| crystal | space group | functional | result |
|---|---|---|---|
| GeSiH$_{3}$ | P-3, #147 | r²SCAN+rVV10 | cell volume V 133.4 Å³; number of formula units Z 2 |
| IrMo | Pnma, #62 | r2SCAN | cell volume V 237.0 Å³; number of formula units Z 8; volume per atom 14.81 Å³ |
| ordered Sc$_{1.5}$Al$_{0.5}$BN$_{3}$ | Amm2, #38 | rev-vdW-DF2 | unit cell volume (24 atoms) 275.2 Å³ |
| V$_{2}$CuO$_{6}$ | C2/c, #15 | r²SCAN+U | unit cell volume (Z = 4) 472.7 Å³ |
| GeSbS | Pnna, #52 | r²SCAN+rVV10 | cell volume 692.6 Å³; number of formula units Z 8 |
| VBrF | I4$_{1}$md, #109 | r²SCAN+U | volume of the unit cell (Z = 8) 494.9 Å³ |
| Li$_{2}$GeF$_{6}$ | P-31m, #162 | r²SCAN+rVV10 | volume of the unit cell (Z = 1) 98.82 Å³ |
| Al$_{2}$CdO$_{4}$ | R3m, #160 | PBEsol | cell volume V (hexagonal axes) 458.2 Å³; number of atoms in the cell 42; volume per atom 10.91 Å³ |
| AgAuYIn | F-43m, #216 | PET-OMAD-S (machine-learned potential) | volume of the conventional unit cell (Z = 4) 324.8 Å³; volume per atom 20.30 Å³ |
| AlNb$_{2}$TiC$_{3}$ | R3m, #160 | PBEsol | unit cell volume (hexagonal axes) 245.0 Å³; number of atoms in the cell 21; volume per atom 11.66 Å³ |
| HfNiBeS$_{4}$ | R-3m, #166 | r²SCAN+rVV10 | conventional cell volume (hexagonal axes, Z = 6) 781.2 Å³ |
| cubic perovskite PbRbBr$_{3}$ | - | MACE-MPA-0 (machine-learned potential) | conventional cell volume (5 atoms) 215.3 Å³ |